Computed values

According to GGA-PBEsol, Y<sub>2</sub>Cu<sub>3</sub>Ga (space group Cm, no. 8) has an electronic density of states near the Fermi level (within about 0.2 eV) of 0.633 states/eV per atom, a G<sub>Hill</sub> of 28.20 GPa, a polycrystalline Young's modulus (Hill) of 76.73 GPa, a Drude ħω_p (rms average over x, y and z) of 3.476 eV, an orientation-averaged ρλ product of 16.76 10⁻¹⁶ Ω m² and a polycrystalline Poisson's ratio ν (Hill average) of 0.360. At the r²SCAN level, YAu<sub>8</sub>Zn<sub>2</sub> (space group C2/m, no. 12) shows a worst-axis ρ<sub>0λ</sub> of 21.8 ×10⁻¹⁶ Ω m². According to r2SCAN+rVV10, Al<sub>0.67</sub>Hf<sub>0.17</sub>La<sub>0.16</sub>O<sub>1.585</sub> glass (remark: a learned potential made the glass) has an electronic dielectric constant of 3.32 and a static permittivity ε<sub>s</sub> of 13.5. According to r2SCAN+rVV10, amorphous Ge18Se29Te27S26 (remark: a learned potential made the glass) has a gravimetric density of 4.205 g cm⁻³, a Young's modulus E of 15.688 GPa, an average coordination number of 2.390, a mean bond length of 2.416 angstrom and a formation energy E<sub>f</sub> of -0.086 eV atom⁻¹. At the PBEsol+SOC level, SrMoF<sub>6</sub> (space group P312, no. 149) (biaxial ε<sub>∥</sub> = -0.8%, (11-20) plane) shows a max. atomic spin moment m<sub>s</sub> of 1.663 Bohr magnetons and a maximum absolute m<sub>orb</sub> over all atomic sites of 0.502 Bohr magnetons. At the r²SCAN level, BaRhIrGe<sub>2</sub> (space group I-4m2, no. 119) shows an imaginary dielectric function ε<sub>2</sub> (interband only) at 3 eV of 11 and an imaginary dielectric function ε<sub>2</sub> (interband only) at 5 eV of 5.7. According to r²SCAN, Ta<sub>8</sub>Nb<sub>2</sub>Au (space group C2/m, no. 12) has an elastic constant C<sub>46</sub> of 1.6 GPa. At the HSE level, CrBO<sub>3</sub> (space group R-3c, no. 167) shows a theoretical energy gap of 4.5 eV. According to PET-OMat-S+D3(BJ) (machine-learned potential), CdGa<sub>2</sub>GeAs<sub>4</sub> (space group I-42m, no. 121) (cell parameters taken from CdGa<sub>2</sub>SnAs<sub>4</sub>) has a second-order elastic constant C<sub>44</sub> of 36.28 GPa, a polycrystalline Poisson's ratio ν (Hill average) of 0.241, a polycrystalline longitudinal sound velocity of 4.095 km/s, a transverse acoustic velocity v<sub>T</sub> in polycrystalline form of 2.391 km/s and an elastic-constant Debye temperature T<sub>D</sub> of 268.0 K. At the OFR2 level, a neutral Au vacancy defect in BaPd<sub>2</sub>Au<sub>4</sub> (space group I4/mmm, no. 139) (pure-element reservoirs, 28-atom supercell) (remark: doubtful: it includes the strain energy of another functional's geometry) shows a formation enthalpy of 0.9 eV. At the AM05 level, Pb4SSeTe2 (space group #12) shows a formation energy from the elements of -0.5 eV atom⁻¹. At the r²SCAN level, Nb<sub>11</sub>W (space group Immm, no. 71) shows a formation energy from the elements of 0.0 eV atom⁻¹. According to GGA-PBEsol, Lu2AlNbO7 (space group Cm) (+0.8% biaxial strain in the (001) plane) has a mean atomic volume of 14 Å³ per atom. According to r²SCAN, Rb<sub>3</sub>K<sub>2</sub>IrO<sub>6</sub> (space group C2/m, no. 12) has a bare plasma frequency ω<sub>pl</sub> of 0.83 eV, an rms Fermi velocity ⟨v_F²⟩^(1/2) of 0.86 ×10⁵ m/s, an interconnect figure of merit ρλ of 66.7 ×10⁻¹⁶ Ω m², a lowest plasma frequency ω<sub>p</sub> of 0.35 eV, a maximum plasma energy ħω_p of 1.19 eV and a resistivity × MFP along the best axis of 36.3 ×10⁻¹⁶ Ω m². At the r²SCAN level, Y3IrSn (space group Cmcm) shows an electronic DOS at the Fermi energy of 0.81 per eV per atom. According to r²SCAN, SrLa<sub>2</sub>Ge<sub>2</sub>Si (space group Cmcm, no. 63) has a site magnetic moment (max.) of 0.09 Bohr magnetons, a spontaneous magnetization of 0.00 T, a Fermi-level spin polarization magnitude of 0.00 % and an energy advantage of parallel spin alignment over the best alternative arrangement of -6 meV per magnetic atom.